Calculated properties

Task: estimate the r2SCAN meta-GGA result for cubic perovskite CrO3Sr (Pm-3m).
Answer: Cr–O nearest-neighbor distance 1.91 Å and Sr–O nearest-neighbor distance 2.69 Å